monoclinic calcium tellurate (P21/c) was studied in r2SCAN shifted to the HSE06 gap, where its static refractive index n(0) equals 1.89, its electronic contribution to the dielectric constant equals 3.58, its real refractive index (589 nm) equals 1.93, its long-wavelength Δn equals 0.063, its birefringence Δn at 589 nm equals 0.061 and its Abbe number equals 33.
Within hybrid DFT (HSE06), the monoclinic Pt2TaSe3Te3(010) surface (Cm) (7.7 Å film) is found to have a calculated smallest direct gap of 0.459 eV.
cubic double perovskite strontium aluminum tantalate was studied in GLLB-SC, where its calculated band gap equals 6.3 eV.
Within r2SCAN+rVV10, P213 FeSi(100) on P-4m2 HgCdTe2(001) [zincblende (100)] is found to have a shortest interatomic distance across the interface of 2.53 Å.